Simulation summary

According to DFT-PBEsol, PbSi4C5 in I-4 has a unit cell volume (20 atoms) of 230.7 Å³.

According to PET-OMat-S (machine-learned potential), NbTiHfN₃ in No. 44 has a unit cell volume of 130.2 Å³ and a number of atoms in the cell of 12.